Computed values

Within r²SCAN-L, KCN (potassium cyanide) in #59 is found to have an E_f of -0.39 eV per atom. In the lab, KCN (cubic, Fm-3m) shows a formation enthalpy of -113.4 kJ/mol (298 K). Electrons in Li2La2Ti3O10 in I4/mmm was studied in r²SCAN + spin-orbit coupling, where its Seebeck coefficient (1e+18 cm⁻³ doping, 900 K) equals -594 μV/K, its Seebeck coefficient (1e+19 cm⁻³ doping, 900 K) equals -396 μV/K, its Seebeck coefficient (1e+20 cm⁻³ doping, 900 K) equals -206 μV/K and its Seebeck coefficient (1e+21 cm⁻³ doping, 900 K) equals -86 μV/K. C22H24O16Sm2 in #2 was studied in r²SCAN+rVV10, where its hole band mass in a direction inclined at 2° to [100] equals 5.8 m₀ and its hole effective mass at 4° from the c* axis equals 26 m₀. Within DFT-r2SCAN, Sr(NH2)2 (strontium amide) in #14 is found to have an effective electron mass at 8° to the a direction of 0.46 m₀, a me* along b of 0.48 m₀ and a me* at 8° from the ab-plane normal of 0.49 m₀. Within DFT-r2SCAN, Zr3Si (100) in #86 (terminated by Zr over Si and Zr) is found to have a work function Φ of 3.49 eV. CuCdAlS3 in #21 was studied in r²SCAN+rVV10, where its elastic shear modulus equals 27 GPa and its E equals 72 GPa. Within DFT-HSE06, ordered CuIn0.5Ga0.5SeTe (100) in #5 (14.7 Å slab) is found to have a CBM depth below vacuum of 3.61 eV. ErCo3Ga2 in #191 was studied in DFT-r2SCAN (remark: 4f moments left out), where its logarithmic volume derivative of the magnetic moment equals 1.48 and its modulus of hydrostatic compression equals 136 GPa. ordered Ba2Sr0.25Ca0.75WO6 in #2 was studied in r²SCAN shifted to the HSE06 gap, where its photon energy at which the direct absorption coefficient reaches 1 μm⁻¹ equals 4.74 eV, its calculated absorption onset relative to the band gap equals 0.38 eV, its photon energy at which the direct absorption coefficient reaches 10 μm⁻¹ equals 4.90 eV, its absorption coefficient at 589 nm from direct transitions equals 0.00 per μm and its ideal PCE at 0.5 μm absorber thickness (direct transitions only) equals 0.0 %. Within DFT (LDA), BaCa2Ag3O6 in #12 is found to have a near-Fermi-level density of states (DOS, window half-width ≈ 0.4 eV) of 0.177 states/eV per atom. ScMnPd2 in #123 was studied in DFT-r2SCAN, where its imaginary part of the interband dielectric function at 3 eV equals 14 and its imaginary part of the interband dielectric function at 5 eV equals 9.4. Within perturbation theory (r²SCAN), Cd2ZnSe3 in Imm2 is found to have an electronic relative permittivity εel provided to AMSET of 6.5. melt-quenched amorphous Si-B-Zr-O-N (cation ratio Si:B:Zr = 70:19:11, N/(N+O) = 0.12) was studied in r²SCAN+rVV10 (remark: a learned potential made the glass), where its mass density ρm equals 2.504 g/cm3, its E equals 73.155 GPa, its mean cationic coordination number ⟨CN⟩ equals 3.929, its avg. bond length equals 1.660 Å and its E_form equals -2.681 eV per atom. Within r²SCAN+U, Zn3Fe3(AsO4)4 in #14 is found to have a B0 of 65 GPa. MgCoGe2O6 in P21/c was studied in r²SCAN+U, where its shortest Ge–O distance equals 1.71 Å, its shortest Mg–O distance equals 2.01 Å and its shortest Co–O distance equals 2.04 Å. Within r²SCAN+rVV10, CrPSe4 in bilayer form (remark: this method failed a lab check: work of separation) is found to have a work of adhesion (Wad) of 0.271 J/m^2. Within DFT-r2SCAN, Y5Si2As2 in Cmce is found to have an elastic shear modulus of 42.2 GPa, an E of 107 GPa, a Poisson's coefficient ν of 0.27, a mass per unit volume of 5.09 g/cm3, a modulus of hydrostatic compression of 77.2 GPa and a universal anisotropy index A^U of 1.0. Within r²SCAN+rVV10, Ba2SbAs in Cm is found to have an E_f of -1.20 eV per atom. Within DFT-r2SCAN, LiCuGe in P4/nmm is found to have an elastic shear modulus of 9 GPa and an E of 26 GPa. Within DFT-r2SCAN, ordered MgSn0.5Ge0.5P2 in #82 is found to have an average vibrational frequency of the magnesium atoms of 247 cm-1, an average vibrational frequency of the tin atoms of 136 cm-1, an average vibrational frequency of the germanium atoms of 191 cm-1 and an average vibrational frequency of the phosphorus atoms of 281 cm-1. Within r²SCAN+rVV10, K2Np2PuSe6 in #12 is found to have a Pu 5f electron count per atom (filled states) of 5.2, an occupied Pu 5f band centre relative to EF of -1.29 eV, a Se 4p electron count per atom (filled states) of 4.6 and an occupied Se 4p band centre relative to EF of -2.50 eV. Within r²SCAN + spin-orbit coupling, BiScO4 in #13 is found to have a ratio of electrical conductivity to relaxation time at 900 K without doping of 0.00069 ×10¹⁸ per Ω m s. Mg2GeO4 (magnesium orthogermanate) in #74 was studied in GW (G0W0@PBEsol), where its calculated band gap equals 5.71 eV. In experiments on Mg2GeO4 (spinel, Fd-3m), the optical gap is 5.1 eV (film, spectroscopic ellipsometry). Within DFT-r2SCAN, La2YO2 in #139 is found to have a near-Fermi-level density of states (DOS, window half-width ≈ 0.2 eV) of 1.015 states/eV per atom. Within DFT (LDA), cinnabar (mercuric sulfide) in #154 is found to have an E_f of -0.30 eV per atom. Measurements on it find a formation enthalpy of -13.9 kcal/mol (cinnabar, red form). The (010) surface of WAs2 in Cmc21 (11.7 Å film) was studied in DFT-r2SCAN, where its specific surface energy equals 1.08 J/m^2. Na2Au in #140 was studied in DFT-r2SCAN, where its elastic constant C11 equals 34.6 GPa, its elastic constant C12 equals 21.7 GPa, its elastic constant C13 equals 18.2 GPa, its elastic constant C33 equals 60.7 GPa, its elastic constant C44 equals 11.9 GPa and its elastic constant C66 equals 16.7 GPa. an YB6(111)/Ag2SO4(001) stack was studied in r²SCAN+rVV10 (remark: this method failed a lab check: work of separation), where its ideal work of separation (W_sep) equals 1.54 J/m^2. Within r²SCAN+rVV10, La2PS in #166 is found to have a mean atomic volume of 26.5 Å³ per atom. Within WC, PRhF6 in R-3 is found to have a mean atomic volume of 13.0 Å³ per atom. Y3Cu2 (001) in #127 was studied in DFT-r2SCAN, where its specific surface energy equals 1.08 J/m^2. Lu6WO12 in R-3 was studied in DFT-HSE06, where its calculated band gap equals 4.34 eV.